Simulation summary

crystal & symmetry & system & theory & remark & calculated energy gap [eV] \\
\hline
RbNa2PuF6 & R3, no. 146 & - & r2SCAN & - & 1.25 \\
MoPt2Se5Te & Cm & - & LAK & - & 0.27 \\
Ca3GaSn3 & C2/m & - & HSE06 & - & 0.00 \\
Cs3Sr2Cl7 & I4/mmm & - & HSE06 & - & 6.32 \\
C15H13ClO4 & P-1, no. 2 & - & HSE06 & - & 3.42 \\
Cd4Hg2Se2TeS3 & C2, no. 5 & under an applied pressure of 2 GPa & HSE06 & - & 1.15 \\
MgGa2S4 & R3m, no. 160 & - & r2SCAN & - & 1.19 \\
SrMgF4 & P2_1, no. 4 & - & r²SCAN+D4 & - & 7.75 \\
TlTaOBr2Cl2 & C2, no. 5 & - & HSE06 & - & 2.35 \\
CuSbTe & P2_13, no. 198 & - & HSE06 & - & 0.00 \\
Pd5Ag2Te & I4mm, no. 107 & - & HSE06 & - & 0.00 \\
Cd4SeTeS2 & Amm2, no. 38 & ε_biax = +0.8% in the (100) plane & LDA & doubtful: the gap is so narrow that the bands may be crossed or inverted & 0.09 \\
NaMgLa2 & Pmm2, no. 25 & - & HSE06 & - & 0.00 \\
CsGaF4 & P4/mmm & - & DD-PBE0 & - & 10.97 \\
Ca2ZrTiO6 & P2_1/c, no. 14 & - & GW (G0W0 from r²SCAN) & - & 5.05 \\
K3AmF8 & I4/mmm & - & HSE06 & - & 2.46 \\